First-principles data

When trigonal rubidium protactinium niobium oxide RbPaNb2O8 in P-3m1 is calculated with r²SCAN, the electrons per atom (filled shells, Nb 4d) is 2.6, the band centre from the valence band top (filled shells, Nb 4d) is -2.53 eV, the electrons per atom (filled shells, O 2p) is 4.7 and the band centre from the valence band top (filled shells, O 2p) is -1.55 eV.
When monoclinic Pb8O13As2 in C2/m is calculated with r²SCAN, the electrons per atom (filled shells, As 4p) is 1.2, the band centre from the valence band top (filled shells, As 4p) is -4.86 eV, the electrons per atom (filled shells, O 2p) is 4.9 and the band centre from the valence band top (filled shells, O 2p) is -2.54 eV.
We ran r²SCAN on hexagonal uranium molybdenum phosphide UMo13P9 in P-6m2 and found that its electrons per atom (filled shells, P 3p) is 3.4 and its band centre from the Fermi level (filled shells, P 3p) is -5.24 eV.
We ran r²SCAN+rVV10 on triclinic C2H4ONF in P-1 and found that its electrons per atom (filled shells, N 2p) is 4.1, its band centre from the valence band top (filled shells, N 2p) is -4.84 eV, its electrons per atom (filled shells, F 2p) is 5.2 and its band centre from the valence band top (filled shells, F 2p) is -4.41 eV.
When rhombohedral barium rhodium phosphide Ba2RhP in R3m is calculated with r²SCAN+rVV10, the electrons per atom (filled shells, Ba 5p) is 6.0, the band centre from the Fermi level (filled shells, Ba 5p) is -13.94 eV, the electrons per atom (filled shells, Rh 4d) is 8.7, the band centre from the Fermi level (filled shells, Rh 4d) is -2.18 eV, the electrons per atom (filled shells, P 3p) is 4.3 and the band centre from the Fermi level (filled shells, P 3p) is -3.15 eV.
When KAc(SO4)2 in P-1 is calculated with r²SCAN, the electrons per atom (filled shells, K 3p) is 6.0, the band centre from the valence band top (filled shells, K 3p) is -10.42 eV, the electrons per atom (filled shells, Ac 6d) is 1.0, the band centre from the valence band top (filled shells, Ac 6d) is -3.89 eV, the electrons per atom (filled shells, Ac 5f) is 0.4 and the band centre from the valence band top (filled shells, Ac 5f) is -3.09 eV.
We ran r²SCAN on orthorhombic ScFeGa intermetallic in Imma and found that its electrons per atom (filled shells, Ga 4p) is 2.7 and its band centre from the Fermi level (filled shells, Ga 4p) is -3.13 eV.
When trigonal manganese chromium telluride Mn2CrTe6 in P-31m is calculated with r²SCAN+rVV10, the electrons per atom (filled shells, Te 5p) is 4.4 and the band centre from the Fermi level (filled shells, Te 5p) is -2.87 eV.
When CaAu2GaAl in I-4m2 is calculated with r²SCAN, the electrons per atom (filled shells, Al 3p) is 2.4 and the band centre from the Fermi level (filled shells, Al 3p) is -3.69 eV.
When Nb6IrSb in Pm-3 is calculated with r²SCAN, the electrons per atom (filled shells, Sb 5p) is 3.3 and the band centre from the Fermi level (filled shells, Sb 5p) is -4.65 eV.
When tetragonal Zr2AlFeCa3SiO12 in I-42d is calculated with r²SCAN+U, the electrons per atom (filled shells, Si 3p) is 0.9, the band centre from the valence band top (filled shells, Si 3p) is -4.60 eV, the electrons per atom (filled shells, O 2p) is 5.2 and the band centre from the valence band top (filled shells, O 2p) is -2.32 eV.
When Ag2Au in I4/mmm is calculated with r²SCAN, the electrons per atom (filled shells, Ag 4d) is 9.9, the band centre from the Fermi level (filled shells, Ag 4d) is -4.72 eV, the electrons per atom (filled shells, Au 5d) is 9.8 and the band centre from the Fermi level (filled shells, Au 5d) is -4.36 eV.
When monoclinic cobalt rhodium selenide CoRhSe4 in P21/c is calculated with r²SCAN, the electrons per atom (filled shells, Co 3d) is 7.8, the band centre from the Fermi level (filled shells, Co 3d) is -2.12 eV, the electrons per atom (filled shells, Rh 4d) is 8.0, the band centre from the Fermi level (filled shells, Rh 4d) is -3.56 eV, the electrons per atom (filled shells, Se 4p) is 4.3 and the band centre from the Fermi level (filled shells, Se 4p) is -4.82 eV.
When triclinic barium tantalum oxide Ba7Ta3O15 in P1 is calculated with r²SCAN, the electrons per atom (filled shells, Ba 5p) is 5.9, the band centre from the valence band top (filled shells, Ba 5p) is -10.69 eV, the electrons per atom (filled shells, Ta 5d) is 2.5, the band centre from the valence band top (filled shells, Ta 5d) is -3.07 eV, the electrons per atom (filled shells, O 2p) is 5.1 and the band centre from the valence band top (filled shells, O 2p) is -1.76 eV.
When BaSrCu2As2 in P-3m1 is calculated with r²SCAN, the electrons per atom (filled shells, Ba 5p) is 6.0, the band centre from the Fermi level (filled shells, Ba 5p) is -14.05 eV, the electrons per atom (filled shells, Cu 3d) is 9.8, the band centre from the Fermi level (filled shells, Cu 3d) is -3.18 eV, the electrons per atom (filled shells, As 4s) is 1.7 and the band centre from the Fermi level (filled shells, As 4s) is -11.02 eV.
We ran r²SCAN on Ag2Au2Zn5 in C2/m and found that its electrons per atom (filled shells, Ag 4d) is 9.9, its band centre from the Fermi level (filled shells, Ag 4d) is -5.03 eV, its electrons per atom (filled shells, Au 5d) is 9.8, its band centre from the Fermi level (filled shells, Au 5d) is -4.93 eV, its electrons per atom (filled shells, Zn 3d) is 10 and its band centre from the Fermi level (filled shells, Zn 3d) is -7.79 eV.
We ran r²SCAN+rVV10 on trigonal strontium lanthanum selenide Sr2LaSe3 in P-3m1 and found that its electrons per atom (filled shells, La 5d) is 2.1, its electrons per atom (filled shells, La 4f) is 0.2, its band centre from the Fermi level (filled shells, La 4f) is -3.04 eV, its electrons per atom (filled shells, Se 4p) is 5.1 and its band centre from the Fermi level (filled shells, Se 4p) is -4.04 eV.
We ran r²SCAN on orthorhombic Sc3ZnAl intermetallic in Cmcm and found that its electrons per atom (filled shells, Sc 3d) is 2.0, its band centre from the Fermi level (filled shells, Sc 3d) is -1.31 eV, its electrons per atom (filled shells, Zn 3d) is 9.9, its band centre from the Fermi level (filled shells, Zn 3d) is -7.20 eV, its electrons per atom (filled shells, Al 3p) is 2.9 and its band centre from the Fermi level (filled shells, Al 3p) is -2.09 eV.
When YRh3Sn2 in P6mm is calculated with r²SCAN, the electrons per atom (filled shells, Sn 5p) is 2.6 and the band centre from the Fermi level (filled shells, Sn 5p) is -3.65 eV.
We ran r²SCAN+U on rhombohedral BaCo3C4O12 in R3 and found that its electrons per atom (filled shells, Ba 5p) is 5.9, its band centre from the valence band top (filled shells, Ba 5p) is -10.65 eV, its electrons per atom (filled shells, Co 3d) is 7.2, its band centre from the valence band top (filled shells, Co 3d) is -2.55 eV, its electrons per atom (filled shells, C 2p) is 1.4 and its band centre from the valence band top (filled shells, C 2p) is -6.63 eV.
We ran r²SCAN on orthorhombic iron cobalt phosphide Fe3CoP2 in Pmc21 and found that its electrons per atom (filled shells, Fe 3d) is 6.9, its band centre from the Fermi level (filled shells, Fe 3d) is -2.45 eV, its electrons per atom (filled shells, Co 3d) is 7.8, its band centre from the Fermi level (filled shells, Co 3d) is -2.16 eV, its electrons per atom (filled shells, P 3p) is 3.7 and its band centre from the Fermi level (filled shells, P 3p) is -5.62 eV.
We ran r²SCAN on rhombohedral Rh2Zn5 intermetallic in R-3m and found that its electrons per atom (filled shells, Rh 4d) is 8.9, its band centre from the Fermi level (filled shells, Rh 4d) is -2.45 eV, its electrons per atom (filled shells, Zn 3d) is 10 and its band centre from the Fermi level (filled shells, Zn 3d) is -7.50 eV.
We ran r²SCAN+U on monoclinic MoRb2Cl2F4 in C2/m and found that its electrons per atom (filled shells, Rb 4p) is 6.0, its band centre from the valence band top (filled shells, Rb 4p) is -9.10 eV, its electrons per atom (filled shells, Mo 4d) is 3.6, its band centre from the valence band top (filled shells, Mo 4d) is -3.54 eV, its electrons per atom (filled shells, Cl 3p) is 5.6 and its band centre from the valence band top (filled shells, Cl 3p) is -1.92 eV.
When rhombohedral strontium lead vanadium oxide Sr2PbV2O8 in R3m is calculated with r²SCAN, the electrons per atom (filled shells, O 2p) is 4.9 and the band centre from the valence band top (filled shells, O 2p) is -1.76 eV.